Simulation summary

At the DFT-r2SCAN level, Ta₆Mo₅Sb (space group Immm) shows a theoretical bandgap energy of 0.00 eV.

At the HSE12s level, Sc₅Pt₄Ga (space group P4/mmm) shows a theoretical bandgap energy of 0.00 eV.

According to HSE06+D3(BJ), Pt₃SSe₂Te₃ (space group P3m1) (+3% uniaxial strain along [1-100]) has a theoretical bandgap energy of 0.00 eV.

According to DFT-HSE06, Li2Mg3SnP4 (space group I-42m) has a theoretical bandgap energy of 2.00 eV.